Hf2ZrVN4 (P-6m2) / HSE / conventional cell volume: 87.08 Å³ / number of formula units Z: 1
rhombohedral InAlN2 (indium aluminum nitride) (R3m, rhombohedral) / GGA-PBEsol / conventional cell volume (hexagonal axes): 154.7 Å³ / number of formula units Z: 3
Cu3SnS4 (I-42m) / r²SCAN / conventional cell volume (16 atoms): 307.0 Å³
monoclinic ZrMoO5 (zirconium molybdenum oxide) (Pm, monoclinic) / GGA-PBEsol / conventional cell volume: 94.73 Å³ / number of formula units Z: 1
triclinic cupric nitrate (P-1, triclinic) / GGA-PBEsol / conventional cell volume: 234.5 Å³ / number of atoms in the cell: 18
CsAu3 (P6/mmm) / r²SCAN / conventional cell volume: 130.8 Å³ / number of atoms in the cell: 4
tetragonal bismuthyl bromide / r2SCAN+D3(BJ) / conventional cell volume: 125.7 Å³ / number of formula units Z: 2
tetragonal Hf2MoGa intermetallic (P4/mmm, tetragonal) / r²SCAN / conventional cell volume: 72.32 Å³ / number of formula units Z: 1
trigonal NbSi4C3Ge2 (P3m1, trigonal) / GFN1-xTB (tight binding) / conventional cell volume: 145.3 Å³ / number of formula units Z: 1
Ba8Zr3Sb4O24 (I4/mmm) / r²SCAN / conventional cell volume (Z = 2): 1143 Å³
K3ZnGa8 (I-4m2) / GGA-PBEsol / conventional cell volume: 557.0 Å³ / number of atoms in the cell: 24
rhombohedral Ta7Co6 intermetallic (R-3m, rhombohedral) / r²SCAN / conventional cell volume (hexagonal axes, 39 atoms): 548.0 Å³ / volume per atom: 14.05 Å³